Computed values

DFT (PBE) predicts that Cu3AlIn2O6 (C2/m) has a mean electron mass of 0.54 m_e.
DFT (r2SCAN) predicts that zinc-blende aluminum arsenide (No. 216) (under an applied pressure of 1 GPa) has a mean electron mass of 0.31 m_e. In experiments on AlAs (F-43m) at ambient pressure, the electron mass is 0.35 m_e (density-of-states, approximate).